First-principles data

DFT (r2SCAN) run on Li2ZnGa (space group F-43m, no. 216) finished: ε2^inter(3 eV) = 15, ε2^inter(5 eV) = 5.1